With a learned potential, Reuss's bound at 300 K, on a structure that the potential relaxed and DFT didn't, we obtain for CuAlTeS in Cc a KR (300 K, MLIP) of 67.3 GPa.